KLaMgTeO₆ (#82); r²SCAN; decomposition energy (negative if stable) -6 meV atom⁻¹